DFT results

tetragonal Rb2BrCl in #123 by revPBE+D3(BJ) => cell volume V (4 atoms) 160.9 Å³, volume per atom 40.22 Å³
monoclinic NiCuO2 in #5 by r²SCAN+U => cell volume V 151.8 Å³, number of atoms in the cell 16